Computed values

## monoclinic Co₃RuAg₆Cu₆ (Pm)
HISS results
remark: another spin order may be lower
total spin moment: 7.98 μB/formula unit